revTPSS predicts that VSeBr in P2₁/m, monoclinic has a maximum local spin moment of 1.933 μB.
r²SCAN predicts that Zr₆CoNi in Amm2, orthorhombic has an energy width ΔE of the hyperbolic window of 0.00 eV and an interband ε_2 averaged over 800–2500 nm of 53.
GGA-PBEsol predicts that NiTe₂ (nickel ditelluride) in Pa3̄, cubic (remark: doubtful: the k-mesh, or the interpolation on it, may be too coarse) has an isotropically averaged linear thermal expansion coefficient (TEC) at room temperature of 13.51 ppm/°C and a mode-averaged Grüneisen parameter at room temperature of 1.954.
HSE06 + SOC predicts that holes in ScAl2F9 in P-3m1 has a thermoelectric power (TEP) at 900 K with doping of 1e+18 per cubic centimetre of 888 uV/K, a thermoelectric power (TEP) at 900 K with doping of 1e+19 per cubic centimetre of 689 uV/K, a thermoelectric power (TEP) at 900 K with doping of 1e+20 per cubic centimetre of 491 uV/K and a thermoelectric power (TEP) at 900 K with doping of 1e+21 per cubic centimetre of 292 uV/K.
r2SCAN+U shifted to the HSE06 gap gives LaFeO3 in Imma a static refractive index n(0) of 2.24, an ε_inf of 5.03, an index of refraction at 589 nm of 2.32, an optical anisotropy Δn in the long-wavelength limit of 0.055, a birefringence at 589 nm of 0.058 and an Abbe number of 20.
r2SCAN with HSE06 band edges gives Bi-site O (OBi) in Zr₂Pt₂GaBi in I4̄2d, tetragonal a trap level E_t − E_v (-/0) of 0.32 eV and a trap depth E_c − E_t (-/0) of 0.93 eV.
r2SCAN+rVV10 predicts that KTl2RuBr8 in P2/m has a V/N of 30.6 A^3/atom.
r²SCAN predicts that BaAgZn₂ in R3̄m, rhombohedral has a rigidity modulus of 11.2 GPa, a Young's modulus of 30.8 GPa, a Poisson's ratio σ of 0.38, a density of 6.09 g/cm^3, a hydrostatic bulk modulus of 41.9 GPa and a universal anisotropy index A^U of 11.